DFT results

## monoclinic ScOBr [C2/m]
r2SCAN+D3(BJ) results
average distance from the Br site to its first coordination shell: 3.450 angstrom